r2SCAN predicts that a neutral Sr vacancy in SrSnO3 (Imma) (Sr-rich) (remark: Another defect let the crystal relax to a form that is 3 meV per atom lower, so the crystal is unstable at 0 K, and these numbers are for the undistorted form) has an unrelaxed formation energy E_f of 10.98 eV.

r2SCAN+U predicts that Sn2CrSrF8 (Pmmm) has an electron DOS mass mde of 4.3 mₑ, an effective density of states in the conduction band at 300 K of 2.2e+20 cm^-3, a spacing of the two lowest conduction bands in the spin channel of the CBM of 0.23 eV, a hole DOS effective mass of 22 mₑ, a VB effective density of states at 300 K of 2.5e+21 cm^-3 and a splitting between the top valence band and the next same-spin band of 0.37 eV.

r2SCAN+rVV10 with HSE06 band edges predicts that a native Sb interstitial (Sb_{i}) in Mg2SrSb2 (P-3m1) (remark: further charges may be stable) has a (+3/+2) thermodynamic transition level above the valence band edge of 0.23 eV, a (+3/+2) thermodynamic transition level below the conduction band edge of 1.27 eV, a (+2/+1) thermodynamic transition level above the valence band edge of 0.47 eV, a (+2/+1) thermodynamic transition level below the conduction band edge of 1.03 eV, a (+1/0) thermodynamic transition level above the valence band edge of 0.87 eV and a (+1/0) thermodynamic transition level below the conduction band edge of 0.63 eV.

HSE06 predicts that Ca replacing Hf (Ca_{Hf}) in amorphous aluminum-hafnium-oxygen (25 at.% Al, 12.5 at.% Hf and 62.5 at.% O) (site average) (remark: this method failed its lab check; a learned potential made the glass) has a (0/-1) thermodynamic transition level above the valence band edge of 1.91 eV, a (0/-1) thermodynamic transition level below the conduction band edge of 3.82 eV, a (-1/-2) thermodynamic transition level above the valence band edge of 1.31 eV, a (-1/-2) thermodynamic transition level below the conduction band edge of 4.42 eV, a (0/-2) thermodynamic transition level above the valence band edge of 1.61 eV and a (0/-2) thermodynamic transition level below the conduction band edge of 4.12 eV.

r2SCAN predicts that Ni6Y5 (Cmmm) has a ρλ product along the least favorable axis of 38.3 ×10⁻¹⁶ Ω m².

r2SCAN predicts that the (10-11) surface of Hf2Al4C5 (R-3m) (ending in half a plane of Hf over Hf) has a work function φ of 3.76 eV.

r2SCAN with HSE06 band edges gives Ba replacing Rb (Ba_{Rb}) in CdRb2CsH5 (I4/mcm) (chemical potentials set by the host's decomposition products) (remark: further charges may be stable) a formation energy at the VBM for charge state +1 of -1.60 eV and a formation energy at the VBM for charge state -1 of 5.02 eV.

HSE06 gives BaPd2Ag4 (I4/mmm) a C33 of 133.1 GPa, a C44 of 23.94 GPa and a ν (Hill average) of 0.350.

r2SCAN predicts that PdLa2CaO6 (P21/c) (remark: without LO-TO splitting) has an ω_max(Γ) of 622 1/cm.

r2SCAN predicts that Cs2Sn(IO3)6 (R-3) (at 300 K) has a phonon frequency below which 50% of the heat is carried of 28 1/cm and a phonon frequency below which 90% of the heat is carried of 132 1/cm.

r2SCAN+rVV10 gives C15H19IN2O2S (P-1) a mean Bader atomic volume of carbon of 10.0 Å3, a mean Bader atomic volume of hydrogen of 6.1 Å3, a mean Bader atomic volume of oxygen of 18.0 Å3, a mean Bader atomic volume of nitrogen of 12.9 Å3, a mean Bader atomic volume of sulfur of 5.7 Å3 and a mean Bader atomic volume of iodine of 53.0 Å3.

LDA predicts that C2H4P4 (Cc) (remark: doubtful) has an electron band mass of 1.62 mₑ.

r2SCAN gives ordered PbSn3Se3.5S0.5 (Cm) a harmonic mean of the directional hole effective masses of 0.299 mₑ.

r2SCAN+U shifted to the HSE06 gap predicts that SnCrO4 (C2/m) has a n(589 nm) at 27° from the a axis of 2.32, a n (E ∥ b, λ = 589 nm) of 2.69 and a refractive index at 28° from [001] at a wavelength of 589 nm of 3.57.

r2SCAN+rVV10 gives Zr2MgK2Se6 (C2/m) an rms atomic displacement of potassium per Cartesian direction at 0 K of 0.064 Å, an rms atomic displacement of magnesium per Cartesian direction at 0 K of 0.064 Å, an rms atomic displacement of zirconium per Cartesian direction at 0 K of 0.043 Å and an rms atomic displacement of selenium per Cartesian direction at 0 K of 0.044 Å.

r2SCAN+U predicts that Sr6Mn5O15 (R32) has a F_vib(50 K) of 61 meV/atom, a F_vib(100 K) of 59 meV/atom, a F_vib(200 K) of 48 meV/atom, a F_vib(298 K) of 30 meV/atom, a F_vib(600 K) of -64 meV/atom and a F_vib(1000 K) of -245 meV/atom.